When Ti<sub>3</sub>GaC<sub>4</sub> [Pm-3m, no. 221] is calculated with isotropic Eliashberg theory in r²SCAN, the superconducting temperature by isotropic Eliashberg theory in r2SCAN, with any correction for spin-orbit coupling is 0.7 K.